Compound & Symmetry & Method & Result \\
\hline
La4PtNiPd2 intermetallic & Pmm2, #25 & r²SCAN+rVV10 & cell volume V (Z = 1) 195.4 Å³; volume per atom 24.42 Å³ \\
pyrite TiO2 & - & HSE06 & unit cell volume 113.3 Å³; number of formula units Z 4; volume per atom 9.438 Å³ \\
copper titanium oxide CuTi2O5 & C2/c, #15 & r²SCAN+U & conventional cell volume 339.8 Å³; number of formula units Z 4; volume per atom 10.62 Å³ \\
Ag2ZrP2 & P-3m1 & HSE12s+SOC & unit-cell volume (Z = 1) 92.65 Å³; volume per atom 18.53 Å³ \\
strontium indium niobium oxide Sr2InNbO6 & P4/mmm, #123 & PBEsol & unit-cell volume (10 atoms) 136.3 Å³ \\
SrAu2SiSSe3 & P1, #1 & OFR2 & unit cell volume 202.0 Å³; number of formula units Z 1 \\
vanadium selenide VSe & P6_3mc, #186 & PET-OMat-S (machine-learned potential) & unit cell volume 95.54 Å³; number of formula units Z 2 \\
barium strontium lead telluride BaSrPb4Te6 & C2/m, #12 & r2SCAN & unit cell volume 888.0 Å³; number of formula units Z 2 \\
yttrium gold indium selenide YAu2InSe5 & P-1, #2 & r²SCAN+rVV10 & cell volume V (54 atoms) 1494 Å³ \\
magnesium manganese oxide Mg3MnO4 & Cmmm, #65 & r²SCAN+U & cell volume 156.0 Å³; number of atoms in the cell 16 \\
Na2CdGe2Se6 & Cc, #9 & PBE & unit cell volume 1280 Å³; number of formula units Z 4 \\
zinc blende CdTe & - & LDA & unit-cell volume (Z = 4) 265.0 Å³ \\
TaFeRu2 & P4/mmm & r2SCAN & unit cell volume (Z = 1) 58.28 Å³; volume per atom 14.57 Å³ \\
RuCuZn2 intermetallic & Fm-3m, #225 & PET-OMat-S (machine-learned potential) & unit cell volume 213.8 Å³; number of atoms in the cell 16; volume per atom 13.36 Å³ \\
khatyrkite (Al2Cu) & - & PET-OMat-S (machine-learned potential) & unit-cell volume (Z = 4) 178.5 Å³ \\
Mg2Pt5Zn3 intermetallic & Cmmm, #65 & r2SCAN & unit-cell volume 291.8 Å³; number of formula units Z 2 \\
Bi & Fm-3m, #225 & PBE & cell volume V (4 atoms) 126.8 Å³; volume per atom 31.70 Å³ \\
TaMoSe3Te & P3m1, #156 & optB88-vdW & cell volume V 140.9 Å³; number of formula units Z 1; volume per atom 23.49 Å³ \\
TaWMoRh intermetallic & P4mm, #99 & HSEsol & cell volume V (4 atoms) 61.57 Å³; volume per atom 15.39 Å³ \\
body-centered tetragonal In & - & SCAN & cell volume 51.47 Å³; number of atoms in the cell 2; volume per atom 25.73 Å³ \\
IrTeI & P6_3mc, #186 & r²SCAN+rVV10 & volume of the conventional unit cell 167.8 Å³; number of atoms in the cell 6 \\
zirconium iridium silicide ZrIrSi & Pnma, #62 & r²SCAN+rVV10 & cell volume 191.2 Å³; number of formula units Z 4 \\
Nb4CuGa intermetallic & I422, #97 & HISS & cell volume (Z = 2) 196.3 Å³; volume per atom 16.36 Å³ \\
strontium cadmium germanide SrCd2Ge2 & I4/mmm, #139 & LDA & volume of the conventional unit cell (Z = 2) 223.1 Å³ \\
Zr4CN3 & Pm-3m & PBE & unit cell volume 99.42 Å³; number of atoms in the cell 8; volume per atom 12.43 Å³ \\
BSe & P6_3mc, #186 & optPBE-vdW & volume of the unit cell 62.01 Å³; number of atoms in the cell 4 \\
ordered Sr0.5Ca0.5 & P4/mmm, #123 & PBE & volume of the unit cell 97.46 Å³; number of atoms in the cell 2 \\
mercury zinc selenide HgZnSe2 & P3m1, #156 & r2SCAN & volume of the conventional unit cell 208.1 Å³; number of formula units Z 2 \\
SnOS & P2_13, #198 & LDA & conventional cell volume (12 atoms) 188.4 Å³ \\
molybdenum arsenide MoAs & P6_3/mmc, #194 & PBEsol & unit-cell volume (4 atoms) 63.35 Å³ \\
thallium magnesium tin selenide Tl2MgSnSe4 & I-42m, #121 & r²SCAN+rVV10 & volume of the conventional unit cell 440.3 Å³; number of atoms in the cell 16 \\
CsRbRuCl4Br2 & I-4m2 & PET-OMat-S (machine-learned potential) & conventional cell volume 585.0 Å³; number of formula units Z 2 \\